Task: estimate the r²SCAN result for Rb2Li2SiO4 [P-1].
Answer: rms atomic displacement of rubidium per Cartesian direction at 298 K 0.134 Å, rms atomic displacement of lithium per Cartesian direction at 298 K 0.110 Å, rms atomic displacement of silicon per Cartesian direction at 298 K 0.085 Å and rms atomic displacement of oxygen per Cartesian direction at 298 K 0.109 Å

Task: estimate the r²SCAN result for VNi5Ir6 [Immm, orthorhombic].
Answer: volume magnetization μ_0M 0.12 T and spin polarization ratio at the Fermi level -12 %

Q: What does GGA-PBEsol give for K2CuO2 [I4/mmm, tetragonal]?
A: The min. optical phonon freq. at Γ (imag. as negative) is 88.55 cm-1.

Q: What does r²SCAN+rVV10 give for AcBr2F [R3m, rhombohedral]?
A: The mean Ac Bader volume is 22.7 Å³, the mean Br Bader volume is 39.1 Å³ and the mean F Bader volume is 12.9 Å³.